First-principles data

MgSc₅Ir₄ in P4/mmm, (101)-oriented surface, film 12.3 angstroms in thickness by PBEsol → work function 3.80 eV
Ge3Si13 in P1, (-211) surface, ending in GeSi7 over Ge2Si6 by r2SCAN → work function 4.92 eV
ScCoSb in F-43m, (100) surface by r2SCAN → work function 3.59 eV
Pd3Ni, (0001) film, about 9 Å thick, with Pt for the outermost Pd by SOGGA → work function 5.58 eV
LaCuIn in P-62m, (0001)-oriented surface, La₃Cu termination above Cu₂In₃ by r2SCAN → work function 2.75 eV
Sc₂MnNi₃ in P6₃/mmc, (10-10)-oriented surface by r2SCAN → work function 3.51 eV
Nb₃Te in Pm-3n, (100)-oriented surface by r2SCAN → work function 3.75 eV
TiRhCoZn in F-43m, (110)-oriented surface, film 8.3 angstroms in thickness by OFR2 → work function 4.48 eV
Pd2In in Pnma, (210) surface, ending in PdIn over Pd by r2SCAN → work function 4.56 eV
HfTa₄C₅ in I4/mmm, (001)-oriented surface, film 11.2 angstroms in thickness by GAM → work function 3.47 eV
Y2CoRu3 in R-3m, (01-12) surface, ending in half a plane of CoRu over Y by r2SCAN → work function 3.42 eV
2H-CaGe₂, (10-11)-oriented surface, Ge termination above Ge and Ge by r2SCAN → work function 4.50 eV
PaNi₃ in P6₃/mmc, (10-11)-oriented surface, NM calculation by r2SCAN → work function 4.24 eV
LaPt₂Si₂ in P4/nmm, (101)-oriented surface, a half layer of La termination above PtSi by r2SCAN → work function 2.97 eV
Ni3P in Cmcm, (001) surface, ending in Ni over NiP by r2SCAN → work function 4.06 eV
YMgZn in P-62m, (11-20)-oriented surface, a half layer of Mg termination above 2 Mg by r2SCAN → work function 3.41 eV
UPdGe in Pnma, (001)-oriented surface, PdGe termination above U by r2SCAN → work function 4.38 eV
NaSc2S3 in P-3m1, (10-13) surface by r2SCAN → work function 2.73 eV
Zr₃O in Imma, (110)-oriented surface by r2SCAN → work function 3.60 eV
YRh3Si2 in Imma, (110) surface, ending in half a plane of Si over Rh by r2SCAN → work function 4.70 eV
DyB2C2 in P4/mbm, (001) surface, ending in half a plane of Dy over B2C2 by r2SCAN → work function 3.30 eV
Gd₂AlGe₂ in C2/c, (001)-oriented surface, Gd termination above 2 Ge by r2SCAN → work function 2.42 eV
Ag₂Ga in P-62m, (10-10)-oriented surface by r2SCAN → work function 4.45 eV
LaAgAs₂ in Pbcm, (010)-oriented surface, a half layer of La termination above 4 As by r2SCAN → work function 2.43 eV
GdPtP in P-6m2, (10-10)-oriented surface, P termination above Pt by r2SCAN → work function 5.65 eV
Fe₂PtPd in P4/mmm, (110)-oriented surface, film 3.8 angstroms in thickness by PBEsol+SOC → work function 4.94 eV
Pd₇Au₄Cd in P-1, (001)-oriented surface by RPBE → work function 5.04 eV
B32 LiZn, (221)-oriented surface by r2SCAN → work function 3.11 eV
Y₂Ni₂Ga in Immm, (011)-oriented surface, Y termination above Ni by r2SCAN → work function 2.90 eV
CoSn-type NiIn, (0001)-oriented surface, 2 In termination above Ni₃In by r2SCAN → work function 4.51 eV
ordered TiTa₀.₅Nb₁.₅ in P-1, (010)-oriented surface, film 5.3 angstroms in thickness by HSE06 → work function 3.65 eV
L12 Ni₃Ge, (211)-oriented surface by r2SCAN → work function 4.64 eV